Q: What does r2SCAN give for LaYCu10 [#47]?
A: The abs. cross section per particle volume (small sphere in water, 400–700 nm) is 25 μm²/μm³ and the abs. cross section per particle volume (small sphere in water, 700–1350 nm) is 3.7 μm²/μm³.